compound & space group & case & theory & result \\
\hline
InRhCoTi & F$\bar{4}$3m & double counting: fixed, bands: r2scan, kelvin: 600 & r2SCAN+DMFT at 600 K with a fixed double counting & magnetic-ion share of the DMFT DOS at the gap edge where that share is smaller (0 if gapless or if a wide band sets the gap) 0.00 %; electronic heat capacity coefficient by DMFT 21.2 mJ/(mol K²) \\
RhWTi$_2$ & - & (110)-cut slab, approximately 9 Å thick, with Zr on the outermost Ti sites & PBEsol+DMFT & Sommerfeld coefficient 10.152 mJ/(mol K²) \\
fct PtCo & - & uniaxially strained by -1.2% along [110] & PBEsol+DMFT & Sommerfeld coefficient 43.46 mJ/(mol K²) \\
Mo$_2$Sn$_2$CGe$_3$ & Pmm2 & - & PBEsol+DMFT & Sommerfeld coefficient 14.992 mJ/(mol K²) \\